Calculated properties

## BaCo2Si2O7 [C2/c]
r²SCAN+U results
free path beyond which half of the heat is carried at 300 K by the Boltzmann equation in r2SCAN+U: 32.8 nm
share of the heat-carrying phonons' scattering that is by four-phonon collisions at 300 K by the Boltzmann equation in r2SCAN+U: 14.0 %